Formula, Symmetry, Functional, Mass per unit volume [g/cm^3], Formation energy ΔEcp relative to the most competing phases [meV atom⁻¹]
monoclinic Li2MgMnO4, C2/m, r²SCAN+U, 3.76, 31